{"compound": "amorphous C38Si38H24 at 1.773 g/cm³", "method": "r²SCAN+rVV10", "remark": "a learned potential made the glass", "vibrational entropy at 300 K [k_B per atom]": 1.146, "zero-point energy [meV/atom]": 136}
{"compound": "amorphous Mo0.77Fe0.23 alloy", "method": "r2SCAN meta-GGA", "remark": "a learned potential made the glass; some cells are partly ordered", "vibrational entropy at 300 K [k_B per atom]": 3.99, "zero-point energy [meV/atom]": 31.2}
{"compound": "amorphous hafnium lanthanum oxynitride (Hf0.62La0.38O0.777N0.689)", "method": "r²SCAN+rVV10", "remark": "a learned potential made the glass", "vibrational entropy at 300 K [k_B per atom]": 2.85, "zero-point energy [meV/atom]": 59.9}
{"compound": "a-CH (atomic ratio C:H = 93:7, mass density 2.508 g cm⁻³)", "method": "r²SCAN+rVV10", "remark": "a learned potential made the glass", "vibrational entropy at 300 K [k_B per atom]": 0.585, "zero-point energy [meV/atom]": 175}
{"compound": "amorphous silicon-nitrogen (93 at.% Si and 7 at.% N, mass density 2.336 g cm⁻³)", "method": "r²SCAN+rVV10", "remark": "a learned potential made the glass", "vibrational entropy at 300 K [k_B per atom]": 2.37, "zero-point energy [meV/atom]": 63.0}
{"compound": "amorphous silicon strontium aluminum oxynitride (Si0.65Sr0.21Al0.14O0.86N0.573)", "method": "r²SCAN+rVV10", "remark": "a learned potential made the glass", "vibrational entropy at 300 K [k_B per atom]": 1.78, "zero-point energy [meV/atom]": 95.9}
{"compound": "amorphous Si11Te57S32", "method": "r²SCAN+rVV10", "remark": "a learned potential made the glass; the alloy has partly unmixed", "vibrational entropy at 300 K [k_B per atom]": 4.99, "zero-point energy [meV/atom]": 31.3}
{"compound": "a-Se0.91Sb0.09", "method": "r²SCAN+rVV10", "remark": "a learned potential made the glass", "vibrational entropy at 300 K [k_B per atom]": 5.45, "zero-point energy [meV/atom]": 23.3}